When hexagonal NaH (sodium hydride) (P6_3/mmc) is calculated with DFT (r2SCAN), the net moment m per formula unit is 0.00 μ_B.

When rutile vanadium(IV) oxide is calculated with RPBE, the net moment m per formula unit is 1.00 μ_B.

We ran r²SCAN+rVV10 on tetragonal Cd12 Gd1 Hg2 Li1 S16 (I-42m) (remark: the magnetic order is undecided) and found that its net moment m per formula unit is 7.00 μ_B.

We ran rVV10 on monoclinic Eu1 Ge1 K1 S4 (P2_1) and found that its net moment m per formula unit is 6.01 μ_B.

When C14 Laves phase ScTc2 is calculated with DFT (r2SCAN), the net moment m per formula unit is 0.00 μ_B.

We ran r²SCAN+U on triclinic Cr1 Nb15 Ni8 O48 (P1) (remark: the magnetic order is undecided) and found that its net moment m per formula unit is 17.00 μ_B.

When austenitic Ni2MnGa is calculated with DFT (r2SCAN), the net moment m per formula unit is 4.78 μ_B.

When tetragonal Li2 S4 Si1 Sn1 (I-42m) is calculated with DFT (PBEsol), the net moment m per formula unit is 0.00 μ_B.

When tetragonal Al1 Fe2 Mn2 (I4/mmm) is calculated with DFT (r2SCAN), the net moment m per formula unit is 0.00 μ_B.

When rhombohedral gadolinium oxide fluoride is calculated with hybrid DFT (HSE06), the net moment m per formula unit is 0.00 μ_B.

We ran DFT (r2SCAN) on trigonal As3 Ga3 In2 S3 (P31m) and found that its net moment m per formula unit is 0.00 μ_B.

We ran r²SCAN+rVV10 on orthorhombic Hf2 Se6 Tl1 (Immm) and found that its net moment m per formula unit is 0.00 μ_B.